DFT results

When KIr2SnSb in P4/nmm is calculated with r²SCAN, the net magnetisation per formula unit is 0.00 μ_B. When Hf8Fe2Pt in C2/m is calculated with r²SCAN, the net magnetisation per formula unit is 0.00 μ_B.